DFT results

Task: estimate the r2SCAN+rVV10 result for Si0.535B0.14N0.326:H glass (14 at.% H, 2.479 g/cc) (remark: a learned potential made the glass).
Answer: Young's modulus 144.790 GPa, mean bond length 1.928 Å, formation energy -0.384 eV/atom and pressure 3.232 GPa